## orthorhombic HfFeGe in Pnma, #62
r2SCAN meta-GGA results
magnetic ordering (Curie) temperature: 679 K
TMF: 982 K
θCW: 982 K
magnon energy bandwidth: 395 meV

## triclinic FeV2(PO4)3 in P-1, #2
HSE06 hybrid DFT results
calculated bandgap: 1.40 eV

## orthorhombic Hg3CdTe4 in Pmn21, #31
r2SCAN+rVV10 results
average on-site harmonic force constant for mercury: 61 N/m
average on-site harmonic force constant for cadmium: 74 N/m
average on-site harmonic force constant for tellurium: 102 N/m

## orthorhombic TaMoRh8 in Cmmm, #65, +2% biaxial strain in the (001) plane
r2SCAN+SOC results
density of states N(E) averaged over approximately EF ± 0.2 eV: 1.078 states/eV per atom

## BaMnRhO6 in P312, at 600 K
r2SCAN meta-GGA results
lattice heat conductivity: 2.7 W m-1 K-1
κL (isotopically pure): 2.7 W m-1 K-1
lattice thermal conductivity at a grain size of 100 nm: 2.4 W m-1 K-1
thermal diffusivity of the lattice: 1.0 mm²/s
ρc_v: 2.70 MJ/(m³ K)
heat-capacity-weighted anharmonic phonon linewidth as a percentage of frequency: 3.2

## rhombohedral magnesium sulfide (MgS) in R3m, #160, at 300 K
r2SCAN meta-GGA results
frequency below which phonons contribute 50% of κL in 100 nm grains: 117 cm^-1
frequency below which phonons contribute 90% of κL in 100 nm grains: 211 cm^-1

## rhombohedral BiScCr2O6 in R3, #146
r2SCAN+U results
valence-band separation Ev1 − Ev2 within the VBM spin channel: 0.09 eV

## NaAlSe2 in I-42d
r2SCAN+rVV10 results
calculated bandgap: 3.30 eV

## monoclinic La2AlCrO6 in C2/m, #12
HSE06 hybrid DFT results
calculated bandgap: 4.48 eV

## monoclinic Mn3In2F8 in C2/m, #12
r2SCAN+U+rVV10 and HSE06 results
high-frequency dielectric constant: 2.77
ionic dielectric constant: 4.90
refraction index: 1.66
Δn: 0.079
below-gap reflectance: 0.062
electronic contribution to the polarizability: 20.5 Å³ per formula unit

## trigonal Ir7RhNi2 in P3m1, #156, +1.5% uniaxial strain along [0001]
r2SCAN+SOC results
calculated bandgap: 0.00 eV

## triclinic Na4Li2Fe3(PO4)4 in P-1, #2
r2SCAN+U results
remark: the magnetic order is undecided
maximum local magnetic moment: 3.49 Bohr magnetons
saturation magnetisation μ_0M_s: 0.15 T
magnetic energy difference ΔE = E_other − EFM (lowest-energy other order): -2 meV per magnetic atom